Fe3Rh (P4/nmm) by r²SCAN → unit cell volume 100.2 Å³, number of atoms in the cell 8